With DFT-r2SCAN, we obtain for Th2S3-type Ti2O3 [Pnma] a theoretical density of 5.31 g/cm³, an energy above the convex hull of competing phases of -19 meV/atom and an E_coh of 6.73 eV atom⁻¹. In the lab, Ti2O3 (R-3c) shows a density of 4.486 g/cm³ (298 K) and a cohesive energy of 6.641 eV per atom (heats of formation).
With DFT-r2SCAN, we obtain for LaRhIn [P-62m, No. 189] (nonmagnetic calculation) a modulus of elasticity in shear of 25.2 GPa and a Young's modulus of 69.2 GPa.
Calculations on InAlSi2Te6 [I4/mcm] with r2SCAN+rVV10 yield a total magnetic moment per atom of 0.0 μ_B/atom.
Calculations on Sr2ZnSbO6 [I4/m, No. 87] with DFT-HSE06 yield a calculated band-gap energy of 0.2 eV.
With DFT-HSE06, we obtain for (SF3)(BF4) [Cmc21, No. 36] a calculated band-gap energy of 7.7 eV.
With DFT-HSE06, we obtain for BaCaTe4 [P4/nbm, No. 125] a high-frequency dielectric constant of 8.17, an index of refraction (n) of 2.86, an optical birefringence of 0.661, a sub-gap reflectivity R of 0.232 and an electronic polarisability of 34.9 Å³ per formula unit.
Calculations on Dy5S7 (101) [C2/m, No. 12] (S-terminated, with S, S and Dy beneath) with DFT-r2SCAN yield a vacuum work function of 3.9 eV.
With DFT-PBEsol, we obtain for Rh2PdAl [I4/mmm] a Debye temperature derived from elastic moduli of 387.7 K.
With DFT-r2SCAN, we obtain for Sr2CaPt4Sb3 [P-4m2, No. 115] an average QTAIM atomic volume of Sr of 19.6 Å³, an average QTAIM atomic volume of Ca of 13.3 Å³, an average QTAIM atomic volume of Pt of 27.9 Å³ and an average QTAIM atomic volume of Sb of 24.7 Å³.
Calculations on the point defect N(O) in Cs2O2 [Immm, No. 71] with r2SCAN+rVV10 with HSE06 band edges yield an ε(+1/0) − E_v of 0.72 eV, an E_c − ε(+1/0) of 2.50 eV, an ε(0/-1) − E_v of 2.77 eV and an E_c − ε(0/-1) of 0.46 eV.
With r2SCAN, harmonic, we obtain for NaSbF6 [Fm-3m, No. 225] a lowest Γ-point optical phonon frequency (r2SCAN, negative if imaginary) of -31 cm-1, an ω_max(Γ) (r2SCAN, no LO-TO splitting) of 654 cm-1, a min. cell-doubling phonon freq. (r2SCAN, imaginary as negative) of -31 cm-1, a frequency of the most unstable phonon mode from r2SCAN (negative, or 0 if all modes are stable) of -31 cm-1 and a highest frequency in the r²SCAN phonon dispersion of 698 cm-1.
With r2SCAN+rVV10, we obtain for Cu3Mg(OH)6Cl2 [P-3m1] a calculated band-gap energy of 1.3 eV.
Calculations on ScRhO3 (10-1) [P21/c, No. 14] (terminated by a half layer of O, with Sc beneath, from the bulk band edges) with DFT-r2SCAN yield a VBM depth below vacuum of 4.8 eV.
With DFT-PBEsol, we obtain for Sc3S4 [Cmmm, No. 65] a total magnetic moment per atom of 0.0 μ_B/atom.
With r2SCAN + SOC, we obtain for holes in BaGe2F6 [C2/c] a S at carrier concentration 1e+18 cm⁻³ and T = 600 K of 708 uV/K, a S at carrier concentration 1e+19 cm⁻³ and T = 600 K of 509 uV/K, a S at carrier concentration 1e+20 cm⁻³ and T = 600 K of 313 uV/K and a S at carrier concentration 1e+21 cm⁻³ and T = 600 K of 129 uV/K.
With r2SCAN+rVV10, we obtain for In2O3(110) (bixbyite structure) covered by W(110) (remark: this method failed a lab check: a work of adhesion's change between two substrates) a work of interfacial separation per unit area of 2.49 J/m^2, an adhesion work (no more than twice the surface energy of the metal) of 2.49 J/m^2 and a Young–Dupré contact angle of 111 degrees.